DFT results

Calculations on MnZrO3 (R-3) with an independent-particle absorption spectrum (r2SCAN, shifted to HSE06's gap) yield a computed blueshift of the optical absorption onset from the electronic band gap of 0.08 eV, a birefringence value (Δn) at λ = 589 nm of 0.086 and an index of refraction at 589 nm of 2.09.

With r2SCAN+rVV10 shifted to the HSE06 gap, we obtain for triclinic C$_{20}$H$_{18}$I$_{2}$N$_{2}$O$_{6}$Pd (P$\bar{1}$, No. 2) a direct absorption edge (α = 1 μm⁻¹) of 3.24 eV, a computed E$_{onset}$ − E$_{g}$ of 0.31 eV, a direct absorption edge (α = 10 μm⁻¹) of 3.98 eV, an α$_{dir}$(589 nm) of 0.00 per μm and a η$_{max}$ of an ideal 0.5 μm thick solar cell (direct transitions only) of 1.7 %.

Calculations on TaNiAl (Imma) with DFT (r2SCAN) yield a total spin magnetization with SOC of 0.29 μB per formula unit.

Calculations on rhombohedral KTlV$_{2}$Br$_{8}$ (R$\bar{3}$, No. 148) with hybrid DFT (HSE06) yield a computed bandgap of 3.30 eV.

Calculations on an O vacancy in rhombohedral Sr$_{3}$Sc$_{4}$O$_{9}$ (R3, No. 146) (Wyckoff position 9b at (0.01, 0.57, 0.03)) with r2SCAN with HSE06 band edges (remark: The perfect crystal gains by a distortion that a defect or a carrier set off in another calculation, so it is probably unstable at 0 K, and these numbers are for the undistorted form) yield an E$_{ZPL}$ (hole capture, initial charge +1) of 3.60 eV, a structural relaxation energy after a defect of charge +1 captures a hole of 1.26 eV, an average phonon energy ⟨ħω⟩ for hole trapping at a defect of charge +1 of 49 meV, a lower bound on the HR factor for hole capture at charge +1 of 26.0, a classical activation energy for non-radiative capture of a hole by the defect with charge +1 of 1.08 eV and an E$_{em}$ (radiative h⁺ capture, initial charge +1) of 2.33 eV.

Calculations on Sc2Pt2In3Ge (Cm) with DFT (r2SCAN) yield a C$_{46}$ of -0.7 GPa.

With DFT (r2SCAN), we obtain for Hf2Ni9Al (P4/mmm) a V$_{zz}$ at the Hf nucleus of 1.10 ×10²¹ V/m², an asymmetry parameter of the electric field gradient at Hf of 0.00, a magnitude of C$_{Q}$(Hf) of 90.0 MHz, a position of the highest-frequency peak in the hafnium NQR spectrum of 19.3 MHz, a V$_{zz}$ at the Al nucleus of -0.17 ×10²¹ V/m² and an asymmetry parameter of the electric field gradient at Al of 0.00.

With hybrid DFT (HSE06), we obtain for Na$_{2}$MgSi$_{5}$O$_{12}$ pyroxene a computed band gap in the presence of spin-orbit coupling of 7.01 eV.

With DFT (r2SCAN), we obtain for the crystalline MoTaN$_{2}$/Al$_{2}$O$_{3}$ interface (remark: a learned potential made the glass; this method failed its lab check) an eWF of 5.122 eV.

Calculations on CaLaCuTeS2 (Cmcm) with hybrid DFT (HSE06) yield a computed minimum direct band gap of 1.46 eV, a computed band gap in the presence of spin-orbit coupling of 1.40 eV and a computed smallest same-k valence-to-conduction gap with SOC of 1.40 eV.

With HSE06 + spin-orbit coupling, we obtain for electrons in AgAuTe4 (P2/c) a max. power factor/τ (T = 300 K) of 11 ×10¹⁰ W/(m K² s), a max. power factor/τ (T = 600 K) of 34 ×10¹⁰ W/(m K² s) and a max. power factor/τ (T = 900 K) of 57 ×10¹⁰ W/(m K² s).

Calculations on monoclinic Ni$_{7}$GeO$_{12}$ (C2, No. 5) with r2SCAN+U yield a total magnetic moment per atom of 0.00 μ_B/atom.

With r2SCAN+rVV10 with HSE06 band edges, we obtain for Bi(0001) in contact with La$_{2}$SiO$_{5}$(100) an n-type SBH of 3.20 eV.

Calculations on monoclinic Cu$_{2}$ZrSe$_{2}$S (C2/m, No. 12) with r2SCAN + spin-orbit coupling (remark: The undoped crystal's own electrons and holes change the coefficient by 10 μV/K or more up to 10¹⁸ per cm³ at 600 K and up to 10¹⁹ at 900 K, and the second set's often at heavier doping and lower temperature too. Those values hang on the gap, and on giving electrons and holes the same relaxation time. r2SCAN usually makes a gap too narrow) yield an intrinsic conductivity per unit relaxation time (σ/τ) at room temperature of 1.1e-05 ×10¹⁸ per Ω m s, an intrinsic conductivity per unit relaxation time (σ/τ) at T = 600 K of 0.014 ×10¹⁸ per Ω m s and an intrinsic conductivity per unit relaxation time (σ/τ) at T = 900 K of 0.20 ×10¹⁸ per Ω m s.

With r2SCAN+rVV10, we obtain for La3RhTe2 (I4/mmm) a 5s orbital population per Te atom (occupied states) of 1.6, a centroid of the occupied Te 5s PDOS (E$_{F}$ = 0) of -11.95 eV, a 5p orbital population per Te atom (occupied states) of 4.4 and a centroid of the occupied Te 5p PDOS (E$_{F}$ = 0) of -3.66 eV.

With DFT (r2SCAN), we obtain for orthorhombic BaSrAuGeSi$_{2}$ (Fmmm, No. 69) a V$_{zz}$ at the Si nucleus of 2.08 ×10²¹ V/m² and an asymmetry parameter of the electric field gradient at Si of 0.23.

With r2SCAN with the coupling to phonons, we obtain for monoclinic Cs$_{3}$Ag$_{2}$ (C2/m, No. 12) (spin-orbit: if heavy) an electronic heat capacity coefficient calculated with r2SCAN, after any correction for spin-orbit interaction of 9.01 mJ/(mol K²).

Calculations on orthorhombic Ca$_{4}$Au$_{3}$In (Pmm2, No. 25) with DFT (r2SCAN) yield a reflectance at a wavelength of 450 nm of 41 %, a reflectance at a wavelength of 550 nm of 55 %, a reflectance at a wavelength of 633 nm of 67 % and a reflectance at a wavelength of 650 nm of 69 %.

Calculations on orthorhombic Rb$_{2}$Co$_{2}$O$_{3}$ (Pnma, No. 62) with r2SCAN+U yield an enthalpy of formation of -1.28 eV per atom.

Calculations on rhombohedral Na$_{2}$YPuO$_{6}$ (R3, No. 146) with r2SCAN+U yield a computed minimum direct band gap of 2.31 eV and a computed band gap in the presence of spin-orbit coupling of 1.88 eV.

Calculations on the (102) face of chalcopyrite BeSiN$_{2}$ (BeSiN$_{2}$-terminated, with BeSiN$_{2}$ beneath) with DFT (r2SCAN) yield an outward displacement of the outermost Be atoms relative to the slab centre of -0.19 Å and an outward displacement of the outermost Si atoms relative to the slab centre of -0.21 Å.

Calculations on hexagonal CaMgSn (P$\bar{6}$2m, No. 189) with DFT (r2SCAN) yield a mean phonon frequency of 151 cm-1, a Debye temperature from the mean lattice vibrational frequency of 290 K, a width of the widest forbidden frequency range between phonon bands of 8 cm-1, a ZPE of 28.1 meV atom⁻¹ and a constant-volume specific heat (Cv, 298 K) of 0.389 J/(g K).

Calculations on tetragonal NaMnP (P4/nmm, No. 129) with DFT (r2SCAN) yield a computed bandgap of 0.87 eV.

With SCAN+rVV10, we obtain for monoclinic CaTeF$_{6}$ (C2/m, No. 12) a computed minimum vertical band gap of 4.780 eV.